According to r2SCAN, CaLaN2Rh2 (P-4m2) has an interband part of Im ε(ω) at a photon energy of 0.5 eV of 43, an interband part of Im ε(ω) at a photon energy of 0.75 eV of 24, an interband part of Im ε(ω) at a photon energy of 1 eV of 15, an interband part of Im ε(ω) at a photon energy of 1.25 eV of 10, an interband part of Im ε(ω) at a photon energy of 1.5 eV of 9.0 and an interband part of Im ε(ω) at a photon energy of 2 eV of 12. According to r2SCAN, Ge6Mn6Sc (P6/mmm) has an interband part of Im ε(ω) at a photon energy of 0.5 eV of 57, an interband part of Im ε(ω) at a photon energy of 0.75 eV of 38, an interband part of Im ε(ω) at a photon energy of 1 eV of 33, an interband part of Im ε(ω) at a photon energy of 1.25 eV of 29, an interband part of Im ε(ω) at a photon energy of 1.5 eV of 30 and an interband part of Im ε(ω) at a photon energy of 2 eV of 23. According to r2SCAN, Ca2MgSi3Zn4 (P-4m2) has an interband part of Im ε(ω) at a photon energy of 3 eV of 21 and an interband part of Im ε(ω) at a photon energy of 5 eV of 6.6. At the r2SCAN level, C2Nb3Sn2V (P3m1) shows an interband part of Im ε(ω) at a photon energy of 0.5 eV of 52, an interband part of Im ε(ω) at a photon energy of 0.75 eV of 51, an interband part of Im ε(ω) at a photon energy of 1 eV of 38, an interband part of Im ε(ω) at a photon energy of 1.25 eV of 28, an interband part of Im ε(ω) at a photon energy of 1.5 eV of 23 and an interband part of Im ε(ω) at a photon energy of 2 eV of 15. At the r2SCAN level, MgN4Zr3 (I4/mmm) shows an interband part of Im ε(ω) at a photon energy of 3 eV of 2.2 and an interband part of Im ε(ω) at a photon energy of 5 eV of 4.9. At the r2SCAN level, Fe3Si (Immm) shows an interband part of Im ε(ω) at a photon energy of 3 eV of 12 and an interband part of Im ε(ω) at a photon energy of 5 eV of 7.6. At the r2SCAN level, Y4ZnS2 (Cmcm) shows an interband part of Im ε(ω) at a photon energy of 0.5 eV of 38, an interband part of Im ε(ω) at a photon energy of 0.75 eV of 33, an interband part of Im ε(ω) at a photon energy of 1 eV of 22, an interband part of Im ε(ω) at a photon energy of 1.25 eV of 16, an interband part of Im ε(ω) at a photon energy of 1.5 eV of 14 and an interband part of Im ε(ω) at a photon energy of 2 eV of 9.8. According to r2SCAN, Sr2Pd4SnSi3 (P-4m2) has an interband part of Im ε(ω) at a photon energy of 3 eV of 3.8 and an interband part of Im ε(ω) at a photon energy of 5 eV of 6.9. At the r2SCAN level, Ru2SbSc (Fm-3m) shows an interband part of Im ε(ω) at a photon energy of 3 eV of 23 and an interband part of Im ε(ω) at a photon energy of 5 eV of 14. At the r2SCAN level, MgSn8Sr2 (P4/mmm) shows an interband part of Im ε(ω) at a photon energy of 3 eV of 6.7 and an interband part of Im ε(ω) at a photon energy of 5 eV of 5.4. At the r2SCAN level, Ba2RhPd3In4 (P-4m2) shows an interband part of Im ε(ω) at a photon energy of 3 eV of 6.5 and an interband part of Im ε(ω) at a photon energy of 5 eV of 3.9. At the r2SCAN level, Mg2Pd5 (C2/c) shows an interband part of Im ε(ω) at a photon energy of 0.5 eV of 62, an interband part of Im ε(ω) at a photon energy of 0.75 eV of 47, an interband part of Im ε(ω) at a photon energy of 1 eV of 38, an interband part of Im ε(ω) at a photon energy of 1.25 eV of 30, an interband part of Im ε(ω) at a photon energy of 1.5 eV of 26 and an interband part of Im ε(ω) at a photon energy of 2 eV of 19. According to r2SCAN, ScHfRuRh (F-43m) has an interband part of Im ε(ω) at a photon energy of 3 eV of 10 and an interband part of Im ε(ω) at a photon energy of 5 eV of 16. At the r2SCAN level, Sc3RhPtGa3Ge (P-6) shows an interband part of Im ε(ω) at a photon energy of 0.5 eV of 26, an interband part of Im ε(ω) at a photon energy of 0.75 eV of 26, an interband part of Im ε(ω) at a photon energy of 1 eV of 28, an interband part of Im ε(ω) at a photon energy of 1.25 eV of 20, an interband part of Im ε(ω) at a photon energy of 1.5 eV of 25 and an interband part of Im ε(ω) at a photon energy of 2 eV of 22. According to r2SCAN, NbPtSi (P-62m) has an interband part of Im ε(ω) at a photon energy of 0.5 eV of 44, an interband part of Im ε(ω) at a photon energy of 0.75 eV of 31, an interband part of Im ε(ω) at a photon energy of 1 eV of 29, an interband part of Im ε(ω) at a photon energy of 1.25 eV of 37, an interband part of Im ε(ω) at a photon energy of 1.5 eV of 23 and an interband part of Im ε(ω) at a photon energy of 2 eV of 20. According to r2SCAN, Ba2Au3GaGe4 (P-4m2) has an interband part of Im ε(ω) at a photon energy of 3 eV of 13 and an interband part of Im ε(ω) at a photon energy of 5 eV of 6.5.